Formula  Symmetry  Theory  Result
SrMgGe  Pnma, no. 62  r2SCAN meta-GGA  percentage lattice strain Δa/a at 1% volume dilatation 0.28; axial strain ε_b (%) at a volume strain of 1% 0.19; percent expansion of the c axis for 1% volume expansion 0.53
Ba4RhO  Cmcm, no. 63  r2SCAN meta-GGA  formation energy per atom -0.96 eV per atom